Compound	Space group	Functional	Unit cell volume (8 atoms) [Å³]
In2BAlSb4	Pm	PBEsol	229.2